Simulation summary

Mg4TaNbN6 (space group Cm)
functional: r2SCANh
calculated band gap: 3.88 eV

V8Ga (space group Fmmm)
functional: r²SCAN
vanadium 3d density of states at the Fermi energy per eV per vanadium atom: 0.99
gallium 4s density of states at the Fermi energy per eV per gallium atom: 0.038
gallium 4p density of states at the Fermi energy per eV per gallium atom: 0.20

LuNiSi₃ (space group Cmmm, No. 65)
functional: optB88-vdW
mean atomic volume: 16.0 Å^3/atom

Fe₅Li (space group P4/mmm, No. 123)
functional: HSEsol
total magnetic moment per atom: 2.44 Bohr magnetons per atom

cubic NdSb(100)/cubic InP(110) interface
functional: r2SCAN+rVV10 with HSE06 band edges
remark: this method failed a lab check: a barrier's change between two metals on one substrate; 4f levels left out
barrier height Φ_Bn: 0.284 eV
barrier height Φ_Bp: 1.10 eV

Li3TbSc2Se6 (space group C2/m)
functional: HSE06
remark: 4f levels left out
calculated min. direct gap: 2.74 eV

CsTa₈Si₈N₂₀ (space group P-6m2, No. 187)
functional: r2SCAN+rVV10
remark: the magnetic order is undecided
max. atomic moment: 0.06 Bohr magnetons
saturation magnetization: 0.04 T
Fermi-level spin polarization magnitude: 63 %

Al3N2P (space group Imm2)
functional: PET-OMat-S (machine-learned potential)
remark: without LO-TO splitting
highest optical phonon frequency at Γ: 640 cm⁻¹

Cu2HgGeTeS3 (space group Cm)
functional: HSE06
calculated band gap: 0.88 eV

Na₂S·5H₂O (space group Cmcm, No. 63)
functional: r2SCAN+rVV10
Pugh's ratio B/G: 2.53
longitudinal sound velocity: 5.39 km/s
v_t: 2.74 km/s
average speed of sound: 3.07 km/s
T_Debye: 434 K
minimum phonon thermal conductivity: 1.4 W/(m·K)

tetragonal Ti₄O₅(101)/orthorhombic Ag₃AsS₄(010) stack
functional: r2SCAN+rVV10
remark: this method failed a lab check: work of separation
work of separation: 3.61 J/m^2

Ir3Sn2Ge2 (space group C2/m)
functional: r²SCAN
nearest-neighbour bond length d(Ir–Ge): 2.45 Å
nearest-neighbour bond length d(Ir–Sn): 2.68 Å